{"formula": "GdBi2O4Br", "sg": "P4/mmm, no. 123", "xc": "DFT (r2SCAN)", "sizes of spin moments (with spin-orbit coupling, Gd) [μB]": 6.86}
{"formula": "Cs2ReO2F4", "sg": "C2/m, no. 12", "xc": "DFT (r2SCAN)", "energy above hull [meV/atom]": 67, "cohesive energy [eV/atom]": 4.54, "density [g/cm³]": 5.45, "formation energy with spin-orbit coupling [eV/atom]": -2.525}